We ran r²SCAN+rVV10 on niobium cobalt phosphide (NbCo3P2) in Pmmn and found that its magnetic moment per formula unit is 1.58 μB.
When BrIMg in P-3m1 is calculated with r²SCAN, the total magnetic moment per formula unit is 0.00 μB.
When strontium cobalt niobium oxide (Sr3CoNb2O9) in C2/m is calculated with r²SCAN+U, the magnetic moment is 0.00 μB per formula unit.
We ran GGA-PBE on Ca3Ag2Al7 intermetallic in R-3m and found that its total moment μ_tot is 0.00 μB per formula unit.
We ran GGA-PBEsol on BaAl4 intermetallic in I4/mmm and found that its magnetic moment is 0.00 μB/formula unit.
We ran r²SCAN+rVV10 on TaNS in R-3m and found that its total magnetic moment per formula unit is 0.00 μB.
When titanium indium nitride (Ti2InN) in P-3m1 is calculated with r²SCAN, the net magnetic moment is 0.00 μB per formula unit.
We ran r²SCAN+SOC on γ′-Co4N and found that its total magnetic moment per formula unit is 6.72 μB.
We ran r²SCAN on lithium hafnium nitride (LiHf7N8) in Fm-3m and found that its total spin moment is 0.00 μB per formula unit.
When OsBe3 in I4/mmm is calculated with r²SCAN, the magnetic moment per formula unit is 0.00 μB.
When Sc2ZrGa intermetallic in P4/mmm is calculated with r²SCAN (remark: the magnetic order is undecided), the net magnetic moment is 2.13 μB per formula unit.
We ran r²SCAN+rVV10 on molybdenum manganese iridium silicide (MoMnIrSi) in Imm2 (remark: doubtful; another spin order may be lower) and found that its net magnetic moment is 2.07 μB/formula unit.